According to r²SCAN, ThMnAs₂ in No. 164 has a unit-cell volume (4 atoms) of 96.48 Å³.
According to r²SCAN, HgW₂Se₂S₂ in No. 6 has a unit-cell volume of 304.4 Å³ and a number of atoms in the cell of 14.
At the r²SCAN+U level, YCoI₄F in No. 112 shows a unit-cell volume of 569.2 Å³ and a number of atoms in the cell of 14.
According to SCAN, ZrRhAl2 in P4/mmm has a unit-cell volume of 65.01 Å³, a number of atoms in the cell of 4 and a volume per atom of 16.25 Å³.